1. monoclinic SrCr5Se8 (Cm, #8): r²SCAN energy above the convex hull 46 meV atom⁻¹, cohesive energy 3.82 eV/atom, N(E_F) 0.29 per eV per atom, unrenormalized Sommerfeld coefficient γ_0 9.7 mJ/(mol K²), theoretical density 5.35 g/cc
2. cubic CaLaIn2 (Fm-3m, #225): r²SCAN energy above the convex hull 7 meV atom⁻¹, cohesive energy 3.32 eV/atom, N(E_F) 0.61 per eV per atom, unrenormalized Sommerfeld coefficient γ_0 5.72 mJ/(mol K²), theoretical density 5.70 g/cc
3. BaCdP2O7 (P-1): r²SCAN heat capacity at constant volume (50 K) 44 J/(mol K), heat capacity at constant volume (100 K) 92 J/(mol K), heat capacity at constant volume (200 K) 151 J/(mol K), heat capacity at constant volume (298 K) 187 J/(mol K), heat capacity at constant volume (600 K) 240 J/(mol K), heat capacity at constant volume (1000 K) 260 J/(mol K)
4. orthorhombic Pd4Pt2B (Fddd, #70): r²SCAN energy above the convex hull 3 meV atom⁻¹, cohesive energy 5.03 eV/atom, N(E_F) 0.76 per eV per atom, unrenormalized Sommerfeld coefficient γ_0 12.60 mJ/(mol K²), theoretical density 13.88 g/cc, E_form (SOC) -0.173 eV/atom
5. orthorhombic Ba5Pt2GaO11 (Pnma, #62): r²SCAN energy above the convex hull 1 meV atom⁻¹, cohesive energy 5.08 eV/atom, N(E_F) 0.37 per eV per atom, unrenormalized Sommerfeld coefficient γ_0 16.3 mJ/(mol K²), theoretical density 7.10 g/cc, E_form (SOC) -2.166 eV/atom
6. cubic Cr3PdN (Pm-3m, #221): PBEsol+DMFT linear specific heat coefficient γ 34.620 mJ/(mol K²)
7. trigonal ReNiPdSe6 (P312, #149), on the lattice of MnNiPdSe6: PBEsol+DMFT linear specific heat coefficient γ 19.215 mJ/(mol K²)
8. tetragonal LaCoPtSi2 (P4/nmm, #129): PBEsol+DMFT linear specific heat coefficient γ 13.015 mJ/(mol K²)